Simulation summary

- Sr$_2$Sn (Pnma): r²SCAN + spin-orbit coupling (remark: The undoped crystal's own electrons and holes change the coefficient by 10 μV/K or more up to 10¹⁸ per cm³ at 600 K and up to 10¹⁹ at 900 K, and the second set's often at heavier doping and lower temperature too. Those values, of which some even have their sign reversed, hang on the gap, and on giving electrons and holes the same relaxation time. r2SCAN usually makes a gap too narrow. HSE06 gives these bands a gap of 0.57 eV) intrinsic Seebeck coefficient at room temperature with DOS scattering -696 μV/K, intrinsic Seebeck coefficient at 600 K with DOS scattering -390 μV/K, intrinsic Seebeck coefficient at 900 K with DOS scattering -270 μV/K
- CdZnTe$_2$ (I$\bar{4}$2d): HSE06 + spin-orbit coupling intrinsic Seebeck coefficient at 900 K with DOS scattering -894 μV/K
- YP$_7$ (P2$_1$/c): HSE06 + spin-orbit coupling intrinsic Seebeck coefficient at 600 K with DOS scattering -244 μV/K, intrinsic Seebeck coefficient at 900 K with DOS scattering -261 μV/K
- Ag$_2$CdO$_4$ (I4$_1$/a): r²SCAN + spin-orbit coupling (remark: The undoped crystal's own electrons and holes change the coefficient by 10 μV/K or more up to 10¹⁹ per cm³ at 900 K, and the second set's often at heavier doping and lower temperature too. Those values, of which some even have their sign reversed, hang on the gap, and on giving electrons and holes the same relaxation time. r2SCAN usually makes a gap too narrow. HSE06 gives these bands a gap of 2.15 eV; The holes are so heavy that they may hop rather than move in bands, which the calculation assumes) intrinsic Seebeck coefficient at 600 K with DOS scattering -916 μV/K, intrinsic Seebeck coefficient at 900 K with DOS scattering -615 μV/K
- PdF4 (Fdd2): r²SCAN + spin-orbit coupling (remark: The undoped crystal's own electrons and holes change the coefficient by 10 μV/K or more up to 10¹⁹ per cm³ at 900 K, and the second set's often at heavier doping and lower temperature too. Those values hang on the gap, and on giving electrons and holes the same relaxation time. r2SCAN usually makes a gap too narrow. HSE06 gives these bands a gap of 2.97 eV; The holes are so heavy that they may hop rather than move in bands, which the calculation assumes) intrinsic Seebeck coefficient at 600 K with DOS scattering -156 μV/K, intrinsic Seebeck coefficient at 900 K with DOS scattering -198 μV/K
- CuAu-ordered Ga$_2$AsP: HSE06 + spin-orbit coupling intrinsic Seebeck coefficient at 900 K with DOS scattering -342 μV/K
- K$_4$ZnAs$_2$ (R$\bar{3}$m): HSE06 + spin-orbit coupling intrinsic Seebeck coefficient at 900 K with DOS scattering -727 μV/K
- GaGeAsSe (P3m1): r²SCAN + spin-orbit coupling (remark: The undoped crystal's own electrons and holes change the coefficient by 10 μV/K or more up to 10¹⁸ per cm³ at 900 K, and the second set's often at heavier doping and lower temperature too. Those values hang on the gap, and on giving electrons and holes the same relaxation time. r2SCAN usually makes a gap too narrow. HSE06 gives these bands a gap of 1.10 eV) intrinsic Seebeck coefficient at 600 K with DOS scattering 287 μV/K, intrinsic Seebeck coefficient at 900 K with DOS scattering 243 μV/K
- tetragonal Ru$_2$Ge$_3$: HSE06 + spin-orbit coupling intrinsic Seebeck coefficient at 600 K with DOS scattering 629 μV/K, intrinsic Seebeck coefficient at 900 K with DOS scattering 412 μV/K
- double half-Heusler Ti$_2$Ni$_2$InSb: HSE06 + spin-orbit coupling intrinsic Seebeck coefficient at room temperature with DOS scattering -888 μV/K, intrinsic Seebeck coefficient at 600 K with DOS scattering -458 μV/K, intrinsic Seebeck coefficient at 900 K with DOS scattering -326 μV/K
- pyrite-type PdSb$_2$: HSE06 + spin-orbit coupling intrinsic Seebeck coefficient at room temperature with DOS scattering 7 μV/K, intrinsic Seebeck coefficient at 600 K with DOS scattering 11 μV/K, intrinsic Seebeck coefficient at 900 K with DOS scattering 11 μV/K
- Li$_2$Sb (P$\bar{6}$2c): HSE06 + spin-orbit coupling intrinsic Seebeck coefficient at room temperature with DOS scattering -38 μV/K, intrinsic Seebeck coefficient at 600 K with DOS scattering -88 μV/K, intrinsic Seebeck coefficient at 900 K with DOS scattering -96 μV/K
- Be$_2$Sn$_2$As$_3$P (C2): HSE06 + spin-orbit coupling intrinsic Seebeck coefficient at 600 K with DOS scattering 402 μV/K, intrinsic Seebeck coefficient at 900 K with DOS scattering 225 μV/K
- Ag$_2$CdSnSe$_3$S (Cm): HSE06 + spin-orbit coupling intrinsic Seebeck coefficient at 600 K with DOS scattering -676 μV/K, intrinsic Seebeck coefficient at 900 K with DOS scattering -445 μV/K
- CaAg2SiTe4 (I-42m): r²SCAN + spin-orbit coupling intrinsic Seebeck coefficient at 900 K with DOS scattering 183 μV/K
- Ca$_4$Sb$_2$S (I$\bar{4}$2d): r²SCAN + spin-orbit coupling intrinsic Seebeck coefficient at 900 K with DOS scattering 706 μV/K
- CaZn$_2$Sb$_2$ (P$\bar{3}$m1): r²SCAN + spin-orbit coupling (remark: The undoped crystal's own electrons and holes change the coefficient by 10 μV/K or more up to 10¹⁹ per cm³ at 300 K, up to 10¹⁹ at 600 K and up to 10²⁰ at 900 K, and the second set's often at heavier doping and lower temperature too. Those values, of which some even have their sign reversed, hang on the overlap, and on giving electrons and holes the same relaxation time. r2SCAN can close a real gap. HSE06 gives these bands a gap of 0.27 eV) intrinsic Seebeck coefficient at room temperature with DOS scattering -47 μV/K, intrinsic Seebeck coefficient at 600 K with DOS scattering -34 μV/K, intrinsic Seebeck coefficient at 900 K with DOS scattering -16 μV/K
- Ba$_2$Cu$_2$O$_5$ (Pna2$_1$): r²SCAN + spin-orbit coupling (remark: The undoped crystal's own electrons and holes change the coefficient by 10 μV/K or more up to 10¹⁹ per cm³ at 900 K, and the second set's often at heavier doping and lower temperature too. Those values, of which some even have their sign reversed, hang on the gap, and on giving electrons and holes the same relaxation time. r2SCAN usually makes a gap too narrow; The holes are so heavy that they may hop rather than move in bands, which the calculation assumes) intrinsic Seebeck coefficient at 900 K with DOS scattering -723 μV/K
- CdZn$_4$Te$_4$S (Imm2): r²SCAN + spin-orbit coupling intrinsic Seebeck coefficient at 900 K with DOS scattering -769 μV/K
- SrCaZnN$_2$ (I4mm): HSE06 + spin-orbit coupling intrinsic Seebeck coefficient at 900 K with DOS scattering -599 μV/K
- Au$_3$SbS$_3$ (R3c): HSE06 + spin-orbit coupling intrinsic Seebeck coefficient at 900 K with DOS scattering -341 μV/K
- Ag2In2Te3S (C2): HSE06 + spin-orbit coupling intrinsic Seebeck coefficient at 600 K with DOS scattering -789 μV/K, intrinsic Seebeck coefficient at 900 K with DOS scattering -526 μV/K
- half-Heusler NbIrGe: r²SCAN + spin-orbit coupling (remark: The undoped crystal's own electrons and holes change the coefficient by 10 μV/K or more up to 10¹⁹ per cm³ at 900 K, and the second set's often at heavier doping and lower temperature too. Those values hang on the gap, and on giving electrons and holes the same relaxation time. HSE06 gives these bands a gap of 1.27 eV) intrinsic Seebeck coefficient at 600 K with DOS scattering -690 μV/K, intrinsic Seebeck coefficient at 900 K with DOS scattering -469 μV/K
- BaHgSn (P6$_3$/mmc): r²SCAN + spin-orbit coupling (remark: The undoped crystal's own electrons and holes change the coefficient by 10 μV/K or more up to 10²⁰ per cm³ at 300 K, up to 10²⁰ at 600 K and up to 10²⁰ at 900 K, and the second set's often at heavier doping and lower temperature too. Those values, of which some even have their sign reversed, hang on the overlap, and on giving electrons and holes the same relaxation time. r2SCAN can close a real gap) intrinsic Seebeck coefficient at room temperature with DOS scattering 57 μV/K, intrinsic Seebeck coefficient at 600 K with DOS scattering 50 μV/K, intrinsic Seebeck coefficient at 900 K with DOS scattering 38 μV/K